DFT results

LiRbSe in No. 216 was studied in SevenNet-l3i5 (machine-learned potential), where its unit cell volume (Z = 4) equals 400.2 Å³ and its volume per atom equals 33.35 Å³. Within r2SCAN, at 300 K with vibrations, filled skutterudite Ru4LaSb12 is found to have a unit cell volume of 821.4 Å³ and a number of formula units Z of 2. ZrAu2Ga in Fm-3m was studied in r2SCAN meta-GGA, where its conventional cell volume (16 atoms) equals 290.3 Å³. Within r2SCAN meta-GGA, Co2CaSiGe in No. 42 is found to have a volume of the conventional unit cell (Z = 4) of 306.6 Å³. Zn2ScSbO6 in R3 was studied in r2SCAN meta-GGA, where its cell volume V (hexagonal axes, 30 atoms) equals 334.8 Å³. alpha-GeSe in No. 62 was studied in PET-OMat (a learned potential that was trained on PBE), at its own relaxed structure and not DFT's, where its unit cell volume (Z = 4) equals 198.2 Å³. Within r2SCAN meta-GGA, K3Ag3P2 in R-3m is found to have a volume of the conventional unit cell (hexagonal axes, 24 atoms) of 633.7 Å³. PbSnBeMgP2As2 in No. 1 was studied in SevenNet-0 (machine-learned potential), where its cell volume equals 201.0 Å³, its number of formula units Z equals 1 and its volume per atom equals 25.12 Å³. Co8Mo in No. 139 was studied in EAM (force field) (remark: doubtful: it relaxed to a cell whose proportions differ from the given one's by over 8%), where its unit cell volume equals 210.0 Å³ and its number of atoms in the cell equals 18. Within MACE-MPA-0 (machine-learned potential), Ac4N2O2BrCl in No. 8 is found to have a conventional cell volume of 488.1 Å³ and a number of formula units Z of 2. AlSi4C4N in No. 36 was studied in r2SCAN meta-GGA, where its unit cell volume equals 414.4 Å³ and its number of formula units Z equals 4. Within DFT (PBEsol), CdHg4Se5 in No. 119 is found to have a unit cell volume of 573.8 Å³, a number of formula units Z of 2 and a volume per atom of 28.69 Å³. Within rev-vdW-DF2, AsH3 in No. 40 (remark: doubtful) is found to have a cell volume V of 248.6 Å³ and a number of atoms in the cell of 16. Within r2SCAN meta-GGA, Zn3Be2SSe4 in No. 8 is found to have a volume of the unit cell (20 atoms) of 394.5 Å³ and a volume per atom of 19.72 Å³. Within r2SCAN meta-GGA, CO2 in I-42d is found to have a unit cell volume of 90.72 Å³ and a number of atoms in the cell of 12. ZnHgSSe in No. 160 was studied in Stillinger-Weber (force field), where its conventional cell volume (hexagonal axes) equals 285.2 Å³ and its number of atoms in the cell equals 12.